Calculated properties

r2SCAN + spin-orbit coupling gives TlCu3Se2 (thallium copper selenide) (C2/m) (remark: The undoped crystal's own electrons and holes change the coefficient by 10 μV/K or more up to 10¹⁹ per cm³ at 300 K, up to 10²⁰ at 600 K and up to 10²⁰ at 900 K, and the second set's often at heavier doping and lower temperature too. Those values, of which some even have their sign reversed, hang on the gap, and on giving electrons and holes the same relaxation time. r2SCAN usually makes a gap too narrow. HSE06 gives these bands a gap of 0.62 eV) an intrinsic Seebeck coefficient at 300 K with DOS scattering of -198 uV/K, an intrinsic Seebeck coefficient at 600 K with DOS scattering of -136 uV/K and an intrinsic Seebeck coefficient at 900 K with DOS scattering of -112 uV/K. r2SCAN + spin-orbit coupling gives Ag2HgSnSe2S2 (Fmm2) (remark: The undoped crystal's own electrons and holes change the coefficient by 10 μV/K or more up to 10¹⁹ per cm³ at 300 K, up to 10²⁰ at 600 K and up to 10²⁰ at 900 K, and the second set's often at heavier doping and lower temperature too. Those values, of which some even have their sign reversed, hang on the gap, and on giving electrons and holes the same relaxation time. r2SCAN usually makes a gap too narrow. HSE06 gives these bands a gap of 0.59 eV) an intrinsic Seebeck coefficient at 300 K with DOS scattering of -85 uV/K, an intrinsic Seebeck coefficient at 600 K with DOS scattering of -50 uV/K and an intrinsic Seebeck coefficient at 900 K with DOS scattering of -39 uV/K. HSE06 + spin-orbit coupling gives antiperovskite Y3AlC an intrinsic Seebeck coefficient at 300 K with DOS scattering of 14 uV/K, an intrinsic Seebeck coefficient at 600 K with DOS scattering of 12 uV/K and an intrinsic Seebeck coefficient at 900 K with DOS scattering of 0 uV/K. HSE06 + spin-orbit coupling predicts that CaBiO3 (calcium bismuth oxide) (R3) has an intrinsic Seebeck coefficient at 900 K with DOS scattering of -803 uV/K. r2SCAN + spin-orbit coupling gives LiSrSb (lithium strontium antimonide) (Pnma) (remark: The undoped crystal's own electrons and holes change the coefficient by 10 μV/K or more up to 10¹⁸ per cm³ at 900 K, and the second set's often at heavier doping and lower temperature too. Those values hang on the gap, and on giving electrons and holes the same relaxation time. r2SCAN usually makes a gap too narrow. HSE06 gives these bands a gap of 1.01 eV) an intrinsic Seebeck coefficient at 600 K with DOS scattering of 427 uV/K and an intrinsic Seebeck coefficient at 900 K with DOS scattering of 298 uV/K. r2SCAN + spin-orbit coupling predicts that diamond-cubic germanium (remark: The undoped crystal's own electrons and holes change the coefficient by 10 μV/K or more up to 10¹⁹ per cm³ at 600 K and up to 10¹⁹ at 900 K, and the second set's often at heavier doping and lower temperature too. Those values, of which some even have their sign reversed, hang on the gap, and on giving electrons and holes the same relaxation time. r2SCAN usually makes a gap too narrow. HSE06 gives these bands a gap of 0.69 eV) has an intrinsic Seebeck coefficient at 300 K with DOS scattering of -470 uV/K, an intrinsic Seebeck coefficient at 600 K with DOS scattering of -228 uV/K and an intrinsic Seebeck coefficient at 900 K with DOS scattering of -151 uV/K. HSE06 + spin-orbit coupling gives AgAs2 (silver arsenide) (P21/c) an intrinsic Seebeck coefficient at 600 K with DOS scattering of -191 uV/K and an intrinsic Seebeck coefficient at 900 K with DOS scattering of -154 uV/K. r2SCAN + spin-orbit coupling predicts that zinc germanium arsenide (ZnGeAs2) (P-4m2) (remark: The undoped crystal's own electrons and holes change the coefficient by 10 μV/K or more up to 10²⁰ per cm³ at 300 K, up to 10²⁰ at 600 K and up to 10²⁰ at 900 K, and the second set's often at heavier doping and lower temperature too. Those values, of which some even have their sign reversed, hang on the overlap, and on giving electrons and holes the same relaxation time. r2SCAN can close a real gap) has an intrinsic Seebeck coefficient at 300 K with DOS scattering of -66 uV/K, an intrinsic Seebeck coefficient at 600 K with DOS scattering of -74 uV/K and an intrinsic Seebeck coefficient at 900 K with DOS scattering of -69 uV/K. HSE06 + spin-orbit coupling predicts that ordered Cd0.875Zn0.125Te (F-43m) has an intrinsic Seebeck coefficient at 900 K with DOS scattering of -733 uV/K. HSE06 + spin-orbit coupling predicts that YBiS3 (yttrium bismuth sulfide) (P21/m) has an intrinsic Seebeck coefficient at 900 K with DOS scattering of 574 uV/K. HSE06 + spin-orbit coupling predicts that CdIn2GeN4 (I-42m) has an intrinsic Seebeck coefficient at 900 K with DOS scattering of -584 uV/K. HSE06 + spin-orbit coupling gives Ge2Sb2Se5 (P-3m1) an intrinsic Seebeck coefficient at 300 K with DOS scattering of -21 uV/K, an intrinsic Seebeck coefficient at 600 K with DOS scattering of -13 uV/K and an intrinsic Seebeck coefficient at 900 K with DOS scattering of -41 uV/K. r2SCAN + spin-orbit coupling predicts that AlSb (P42/mnm) (remark: The undoped crystal's own electrons and holes change the coefficient by 10 μV/K or more up to 10¹⁸ per cm³ at 900 K, and the second set's often at heavier doping and lower temperature too. Those values hang on the gap, and on giving electrons and holes the same relaxation time. r2SCAN usually makes a gap too narrow. HSE06 gives these bands a gap of 1.12 eV) has an intrinsic Seebeck coefficient at 600 K with DOS scattering of -418 uV/K and an intrinsic Seebeck coefficient at 900 K with DOS scattering of -290 uV/K. HSE06 + spin-orbit coupling gives zirconium disulfide (ZrS2) (R-3m) an intrinsic Seebeck coefficient at 900 K with DOS scattering of -420 uV/K. r2SCAN + spin-orbit coupling predicts that Al5Sb3Te3 (Pmm2) (remark: The undoped crystal's own electrons and holes change the coefficient by 10 μV/K or more up to 10¹⁸ per cm³ at 900 K, and the second set's often at heavier doping and lower temperature too. Those values hang on the gap, and on giving electrons and holes the same relaxation time. r2SCAN usually makes a gap too narrow. HSE06 gives these bands a gap of 1.43 eV) has an intrinsic Seebeck coefficient at 600 K with DOS scattering of -393 uV/K and an intrinsic Seebeck coefficient at 900 K with DOS scattering of -155 uV/K. r2SCAN + spin-orbit coupling gives ordered Mg2Ge0.5Si0.5 (P4/mmm) (remark: The undoped crystal's own electrons and holes change the coefficient by 10 μV/K or more up to 10¹⁹ per cm³ at 600 K and up to 10²⁰ at 900 K, and the second set's often at heavier doping and lower temperature too. Those values hang on the gap, and on giving electrons and holes the same relaxation time. r2SCAN usually makes a gap too narrow. HSE06 gives these bands a gap of 0.39 eV) an intrinsic Seebeck coefficient at 300 K with DOS scattering of -469 uV/K, an intrinsic Seebeck coefficient at 600 K with DOS scattering of -242 uV/K and an intrinsic Seebeck coefficient at 900 K with DOS scattering of -164 uV/K. r2SCAN + spin-orbit coupling gives Pd(SO4)2 (C2/m) (remark: The undoped crystal's own electrons and holes change the coefficient by 10 μV/K or more up to 10¹⁸ per cm³ at 900 K, and the second set's often at heavier doping and lower temperature too. Those values hang on the gap, and on giving electrons and holes the same relaxation time. r2SCAN usually makes a gap too narrow. HSE06 gives these bands a gap of 2.83 eV; The holes are so heavy that they may hop rather than move in bands, which the calculation assumes) an intrinsic Seebeck coefficient at 900 K with DOS scattering of -127 uV/K. HSE06 + spin-orbit coupling predicts that half-Heusler ScRhTe has an intrinsic Seebeck coefficient at 600 K with DOS scattering of 663 uV/K and an intrinsic Seebeck coefficient at 900 K with DOS scattering of 450 uV/K. r2SCAN + spin-orbit coupling gives AgGeSbO5 (C2/c) (remark: The undoped crystal's own electrons and holes change the coefficient by 10 μV/K or more up to 10¹⁸ per cm³ at 600 K and up to 10²⁰ at 900 K, and the second set's often at heavier doping and lower temperature too. Those values, of which some even have their sign reversed, hang on the gap, and on giving electrons and holes the same relaxation time. r2SCAN usually makes a gap too narrow. HSE06 gives these bands a gap of 2.05 eV; The holes are so heavy that they may hop rather than move in bands, which the calculation assumes) an intrinsic Seebeck coefficient at 600 K with DOS scattering of -644 uV/K and an intrinsic Seebeck coefficient at 900 K with DOS scattering of -411 uV/K. r2SCAN + spin-orbit coupling gives Ca2Sc2Si2O (I4/mmm) (remark: The undoped crystal's own electrons and holes change the coefficient by 10 μV/K or more up to 10²⁰ per cm³ at 300 K, up to 10²⁰ at 600 K and up to 10²¹ at 900 K, and the second set's often at heavier doping and lower temperature too. Those values, of which some even have their sign reversed, hang on the overlap, and on giving electrons and holes the same relaxation time. r2SCAN can close a real gap) an intrinsic Seebeck coefficient at 300 K with DOS scattering of 31 uV/K, an intrinsic Seebeck coefficient at 600 K with DOS scattering of 46 uV/K and an intrinsic Seebeck coefficient at 900 K with DOS scattering of 42 uV/K. r2SCAN + spin-orbit coupling predicts that Ag2CdSiS4 (I-42m) has an intrinsic Seebeck coefficient at 900 K with DOS scattering of -764 uV/K. HSE06 + spin-orbit coupling gives CsAuSe3 (cesium gold selenide) (C2/c) an intrinsic Seebeck coefficient at 900 K with DOS scattering of -790 uV/K. HSE06 + spin-orbit coupling predicts that K2Ag4S3 (potassium silver sulfide) (C2/m) has an intrinsic Seebeck coefficient at 600 K with DOS scattering of -519 uV/K and an intrinsic Seebeck coefficient at 900 K with DOS scattering of -327 uV/K. HSE06 + spin-orbit coupling predicts that BaGe2As2 (P42mc) has an intrinsic Seebeck coefficient at 600 K with DOS scattering of 458 uV/K and an intrinsic Seebeck coefficient at 900 K with DOS scattering of 329 uV/K.